First-principles data

Sr2(Se2O5)(SeO3) (space group P-1) was studied in r²SCAN (remark: without LO-TO splitting), where its highest-frequency Γ mode without LO–TO splitting equals 901 cm⁻¹.
Within r²SCAN, V₃AsN (space group No. 63) is found to have an elastic stiffness C44 of 61.4 GPa, an elastic stiffness C55 of 103 GPa and an elastic stiffness C66 of 126 GPa.